When V2ZrS4 [Cm] (with the lattice vectors of ZrV2Se4) is calculated with OFR2, the total magnetic moment per atom is 0.00 μ_B/atom.